DFT results

LaAg2Cd8Tl (#141) by r²SCAN -> unit cell volume 1069 Å³, number of atoms in the cell 48, volume per atom 22.28 Å³
B2 MnZn (Pm-3m) by r²SCAN -> unit cell volume (2 atoms) 28.20 Å³
La3Mg2Bi6 (#12) by r2SCAN+rVV10 -> unit cell volume (44 atoms) 1397 Å³, volume per atom 31.76 Å³
Y3CoC4 (P-1) by r²SCAN -> unit cell volume 115.5 Å³, number of atoms in the cell 8